First-principles data

With PBEsol, we obtain for SiP (Pnnm) a unit cell volume (8 atoms) of 160.3 Å³.

With HSE06+D3(BJ), we obtain for NbMoSSe3 (P3m1) a unit cell volume (6 atoms) of 114.0 Å³.

With PBEsol, we obtain for In6GeS (P-6m2) a unit cell volume of 235.0 Å³ and a number of atoms in the cell of 8.

Calculations on ZnMn2Se4 (Fd-3m) with MACE-MPA-0 (machine-learned potential) yield a unit cell volume (56 atoms) of 1220 Å³.

With HSE06, we obtain for Nb2MnRu (Fm-3m) a unit cell volume of 238.4 Å³, a number of formula units Z of 4 and a volume per atom of 14.90 Å³.

Calculations on tellurantimony (Sb2Te3) with rev-vdW-DF2 yield a unit cell volume (hexagonal axes, 15 atoms) of 491.2 Å³ and a volume per atom of 32.75 Å³.

With bond-order (force field), we obtain for Cd2ZnTe3 (Imm2) a unit cell volume of 380.0 Å³ and a number of atoms in the cell of 12.

With r2SCAN, we obtain for BaAl(BO3)F2 (P-62c) a unit cell volume (Z = 2) of 193.8 Å³ and a volume per atom of 12.11 Å³.

With HSEsol, we obtain for HgSc16Ge7Se32 (P-43m) a unit cell volume of 1406 Å³, a number of formula units Z of 1 and a volume per atom of 25.11 Å³.

Calculations on wurtzite InN (P63mc) with PBE yield a unit cell volume of 65.92 Å³, a number of formula units Z of 2 and a volume per atom of 16.48 Å³.

With HSE06, we obtain for LiBa3RuIrO9 (P6_3mc) a unit cell volume of 414.3 Å³ and a number of formula units Z of 2.

Calculations on B2AsP (P-42c) with HSE06 yield a unit cell volume of 200.5 Å³ and a number of atoms in the cell of 16.

Calculations on Ag2Pb3Se4 (C2/m) with r2SCAN+rVV10 yield a unit cell volume of 458.6 Å³ and a number of atoms in the cell of 18.

Calculations on Ni3OsIr2Pt2 (Pmm2) with r2SCAN yield a unit cell volume (Z = 1) of 105.8 Å³ and a volume per atom of 13.23 Å³.

Calculations on ZnTe (P6_422) with bond-order (force field) (remark: doubtful: it relaxed to a cell whose proportions differ from the given one's by over 8%) yield a unit cell volume (6 atoms) of 147.8 Å³.

With r2SCAN, we obtain for NbO (P-6m2) a unit cell volume of 22.30 Å³, a number of atoms in the cell of 2 and a volume per atom of 11.15 Å³.